According to r²SCAN, V4SbSe8 [I-4m2] has a unit cell volume (Z = 2) of 597.0 Å³ and a volume per atom of 22.96 Å³.
At the r²SCAN level, Hf3Zr4TaC4N4 [P6_3/mmc] shows a cell volume V of 387.5 Å³ and a number of formula units Z of 2.
At the r²SCAN level, K5Na(IO3)6 [P3] shows a unit cell volume (Z = 1) of 527.1 Å³.
According to SevenNet-l3i5 (machine-learned potential), Ti5AlPb2 intermetallic [I4/mcm] has a unit cell volume of 596.4 Å³, a number of atoms in the cell of 32 and a volume per atom of 18.64 Å³.
According to GGA-PBEsol, Rb2Cu2TeSe [Amm2] has a volume of the unit cell of 413.7 Å³, a number of formula units Z of 2 and a volume per atom of 34.47 Å³.
At the r²SCAN level, Sc4AsSe4 [I4/m] shows a volume of the unit cell of 404.5 Å³, a number of atoms in the cell of 18 and a volume per atom of 22.47 Å³.
At the GGA-PBEsol level, BaVNiAs2 (barium vanadium nickel arsenide) [I-4m2] shows a unit-cell volume (Z = 2) of 202.9 Å³ and a volume per atom of 20.29 Å³.
At the r²SCAN level, Ca2ZnAl intermetallic [Cmcm] shows a unit cell volume (Z = 4) of 397.5 Å³ and a volume per atom of 24.84 Å³.